DFT results

## Bi3InO6 (space group R-3)
DFT-r2SCAN results
unit cell volume (hexagonal axes, 60 atoms): 993.0 Å³

## Hf (space group Im-3m)
DFT-PBEsol results
unit cell volume: 42.42 Å³
number of atoms in the cell: 2

## monoclinic CdZnAlAsSe2 (space group No. 3)
DFT-r2SCAN results
unit cell volume (Z = 2): 296.0 Å³

## trigonal Ag3Co(CN)6 (silver hexacyanocobaltate) (space group No. 162)
DFT-r2SCAN results
unit cell volume: 284.6 Å³
number of formula units Z: 1

## rhombohedral In3Al2P2As3 (space group No. 160)
HISS results
unit cell volume (hexagonal axes): 739.6 Å³
number of atoms in the cell: 30

## orthorhombic TaOsB (space group No. 51)
r²SCAN+rVV10 results
unit cell volume (Z = 6): 219.2 Å³

## hexagonal Mo6Ge2P (space group No. 189)
PET-OMat-S (machine-learned potential) results
unit cell volume (9 atoms): 134.8 Å³

## rhombohedral Ga5NP2As2 (space group No. 160)
PET-MAD-S 1.6 (machine-learned potential) results
unit cell volume (hexagonal axes): 579.9 Å³
number of atoms in the cell: 30

## tetragonal Zr4GaB (space group No. 124)
DFT-PBEsol results
unit cell volume: 213.7 Å³
number of formula units Z: 2

## orthorhombic SnIr2O6 (space group No. 51)
DFT-r2SCAN results
unit cell volume (Z = 4): 399.6 Å³

## Zr2RhH2 (space group I4/mmm)
DFT-r2SCAN results
unit cell volume: 126.0 Å³
number of formula units Z: 2

## orthorhombic PtSi2C2Sn (space group No. 44)
optB88-vdW results
unit cell volume: 172.7 Å³
number of formula units Z: 2
volume per atom: 14.39 Å³

## rhombohedral As2GaAl2N5 (space group No. 160)
DFT (LDA) results
unit cell volume (hexagonal axes, 30 atoms): 377.2 Å³

## AlB4N4As (space group Cm)
rev-vdW-DF2 results
unit cell volume (Z = 2): 239.3 Å³

## hexagonal Ti3Nb3Ge2Si (space group No. 189)
DFT-PBEsol results
unit cell volume: 143.0 Å³
number of formula units Z: 1

## Pt2Mg3In (space group Pn-3m)
PET-OMat-S (machine-learned potential) results
unit cell volume: 254.4 Å³
number of atoms in the cell: 12
volume per atom: 21.20 Å³

## wurtzite HgTe (space group P63mc)
PET-OMAD-S (machine-learned potential) results
unit cell volume (Z = 2): 138.5 Å³

## trigonal RuAl5 (space group No. 164)
DFT-r2SCAN results
unit cell volume: 92.26 Å³
number of formula units Z: 1

## tetragonal RbNi2Zn4Sb2 (space group No. 139)
r²SCAN+rVV10 results
unit cell volume: 367.0 Å³
number of atoms in the cell: 18

## rhombohedral SrCaTi2O6 (space group No. 146)
DFT-PBEsol results
unit cell volume (hexagonal axes): 372.5 Å³
number of formula units Z: 3

## cubic SnS2 (tin disulfide) (space group No. 227)
DFT (LDA) results
unit cell volume: 1071 Å³
number of formula units Z: 16
volume per atom: 22.32 Å³

## orthorhombic V2SiO5 (space group No. 70)
r²SCAN+U results
unit cell volume (64 atoms): 718.1 Å³

## orthorhombic Ba4PI3 (space group No. 65)
r²SCAN+rVV10 results
unit cell volume (Z = 2): 648.0 Å³

## MnNiAs (space group P-62m)
DFT-r2SCAN results
unit cell volume: 123.1 Å³
number of formula units Z: 3

## monoclinic La7Rh4Ir (space group No. 8)
DFT-r2SCAN results
unit cell volume (24 atoms): 668.9 Å³

## triclinic Y8AlSi2O16(AsO4) (space group No. 1)
DFT-r2SCAN results
unit cell volume (32 atoms): 438.7 Å³

## cubic MnS (manganese sulfide) (space group No. 225)
DFT-PBEsol results
remark: not the ground state
unit cell volume (8 atoms): 122.0 Å³
volume per atom: 15.25 Å³

## Al4PAs2Sb (space group Pmm2)
PET-MAD-S 1.6 (machine-learned potential) results
unit cell volume: 190.3 Å³
number of atoms in the cell: 8

## rhombohedral Cu2Si (space group No. 166)
optB88-vdW results
unit cell volume (hexagonal axes): 241.9 Å³
number of atoms in the cell: 18
volume per atom: 13.44 Å³

## orthorhombic LiCu3O2 (space group No. 72)
DFT-r2SCAN results
unit cell volume (24 atoms): 262.6 Å³

## rhombohedral CaAs2S4 (space group No. 166)
HSE06+D3(BJ) results
unit cell volume (hexagonal axes): 421.2 Å³
number of formula units Z: 3
volume per atom: 20.06 Å³

## cubic MnCr2O4 (manganese chromite) (space group No. 227)
rigid-ion Morse (force field) results
unit cell volume (56 atoms): 616.0 Å³
volume per atom: 11.00 Å³